formula; symmetry; theory; remark; result
NaAgAl2Se4; No. 82; r2SCAN+rVV10; -; total magnetic moment 0.00 μB per formula unit
Ce3GaBr3; No. 221; r2SCAN+rVV10; -; magnetic moment 0.00 μB per formula unit
ThPa3V5Si3O28; No. 1; r2SCAN; -; total magnetic moment per formula unit 0.00 μB
Na2Te7; R-3; r2SCAN+rVV10; -; total magnetic moment per formula unit 0.00 μB
Na2PtI6; No. 162; r2SCAN+rVV10; -; net magnetic moment 0.00 μB/formula unit
BaTm2CuO5; Pnma; PBE+D3; "in its own antiferromagnetic order; 4f moments left out"; magnetic moment 0.00 μB per formula unit
full-Heusler Li2TlBi; -; PBE; -; total spin moment 0.00 μB/formula unit
MgZnGa; C2/m; r2SCAN; -; magnetic moment 0.00 μB/formula unit